{"formula": "Hf₃CO₂", "sg": "Immm, #71", "xc": "DFT (r2SCAN)", "remark": "without LO-TO splitting", "top zone-centre optical mode [cm^-1]": 713}
{"formula": "La₂CuS₄", "sg": "P2₁/c, #14", "xc": "DFT (r2SCAN)", "wavenumber ν̃ of the most intense IR line [cm^-1]": 212, "intensity of the strongest IR band [km/mol]": 359, "sum of IR intensities [km/mol]": 2827, "highest longitudinal-optic (LO) polar mode frequency [cm^-1]": 336}